K2Hf4Sb4ON (P4/mmm)
functional: r2SCAN
unit cell volume (Z = 1): 308.8 Å³

Na2VS2F (C2/m)
functional: PBEsol
unit cell volume (Z = 2): 186.7 Å³

Na$_2$CuPd$_2$O$_6$ (sodium copper palladium oxide) (#12)
functional: r2SCAN+U
unit cell volume (22 atoms): 258.3 Å³

KMgGaF$_6$ (potassium magnesium gallium fluoride) (#74)
functional: r2SCAN
unit cell volume: 521.3 Å³
number of atoms in the cell: 36
volume per atom: 14.48 Å³